1. NbRu2Al6 (Fmmm): GGA-PBEsol cell volume V (Z = 4) 526.6 Å³
2. Bi2HBO5 (Cm): r²SCAN volume of the conventional unit cell (18 atoms) 232.9 Å³, volume per atom 12.94 Å³
3. Cs4Hf5O12 (P-3m1): r2SCAN+rVV10 unit cell volume (21 atoms) 350.5 Å³
4. C10H8N2 (P21/c): BEEF-vdW unit-cell volume (40 atoms) 462.6 Å³, volume per atom 11.56 Å³
5. Li2RhIr (Pnma): r2SCAN+rVV10 cell volume (Z = 4) 208.5 Å³
6. LaIrAl4Si2 (P4/mmm): r²SCAN conventional cell volume (8 atoms) 146.2 Å³
7. Li2GaAlTe2Se2 (Pc): HSE06+D3 volume of the conventional unit cell 397.1 Å³, number of atoms in the cell 16
8. vacancy-ordered double perovskite Cs2SnCl6 (Fm-3m): GGA-PBEsol cell volume (36 atoms) 1108 Å³
9. BaInSnH (P3m1): DFT-LDA unit cell volume (4 atoms) 98.34 Å³, volume per atom 24.59 Å³
10. TaNbN (P4/nmm): MACE-MPA-0 (machine-learned potential) cell volume V 78.96 Å³, number of atoms in the cell 6, volume per atom 13.16 Å³
11. MgTi4C2Se (P-6m2): r²SCAN unit cell volume (8 atoms) 116.4 Å³
12. La2O3 (C2/m): PET-OMat-S+D3(BJ) (machine-learned potential) volume of the conventional unit cell (10 atoms) 162.0 Å³
13. Pb3Cu2Zn2P4 (P-3m1): PET-OMat-S (machine-learned potential) unit cell volume 226.4 Å³, number of formula units Z 1, volume per atom 20.58 Å³
14. Ga2SeS (P63mc): r2SCAN+D3(BJ) volume of the conventional unit cell 183.8 Å³, number of formula units Z 2
15. Cd4Sn2SeTe5 (P3m1): MACE-MPA-0 (machine-learned potential) volume of the conventional unit cell 351.2 Å³, number of atoms in the cell 12
16. Rb4I3BrF4 (Amm2): MACE-MPA-0+D3(BJ) (machine-learned potential) unit cell volume (24 atoms) 698.5 Å³
17. L12 Fe3Ga: SevenNet-l3i5 (machine-learned potential) cell volume 48.77 Å³, number of formula units Z 1, volume per atom 12.19 Å³
18. BeCdHgTe3 (P3m1): GGA-PBEsol cell volume V (6 atoms) 181.2 Å³, volume per atom 30.20 Å³
19. RaBa2Ac2Sb2Se2S (R3m): r2SCAN+rVV10 unit cell volume (hexagonal axes, Z = 3) 1120 Å³
20. CoPtHg8 (Pm-3m): r²SCAN volume of the conventional unit cell 239.3 Å³, number of atoms in the cell 10, volume per atom 23.93 Å³
21. LaB6 (Pm-3m): BLYP volume of the conventional unit cell 73.38 Å³, number of formula units Z 1
22. Ni2AuGa (P4/mmm): SCAN unit cell volume 50.52 Å³, number of atoms in the cell 4, volume per atom 12.63 Å³
23. CdCl2-type NiCl2 (R-3m): optB86b-vdW cell volume V (hexagonal axes, Z = 3) 174.7 Å³
24. HfSHBr (R3m): PET-OMat-S+D3(BJ) (machine-learned potential) unit cell volume (hexagonal axes, Z = 3) 206.9 Å³
25. MgMnO2 (R-3m): MACE-MPA-0 (machine-learned potential) (remark: not the ground state) cell volume V (hexagonal axes, 12 atoms) 129.1 Å³
26. SnCdZn6Se8 (P-42m): r²SCAN cell volume 402.9 Å³, number of formula units Z 1
27. MoTaTe4 (P-3m1): rev-vdW-DF2 unit cell volume (Z = 2) 313.4 Å³
28. KLi2Sb (Fm-3m): DFT-LDA volume of the conventional unit cell (16 atoms) 342.2 Å³
29. W5Mo2 (Fmmm): MACE-MPA-0 (machine-learned potential) unit cell volume 445.6 Å³, number of formula units Z 4
30. Ta4VS8 (Cm): GGA-PBEsol unit-cell volume 456.8 Å³, number of atoms in the cell 26
31. TlSbTeSe (P21/m): r2SCAN+rVV10 cell volume V 245.9 Å³, number of formula units Z 2
32. CuTa2F12 (P-1): r2SCAN+U+rVV10 conventional cell volume (Z = 1) 195.6 Å³, volume per atom 13.04 Å³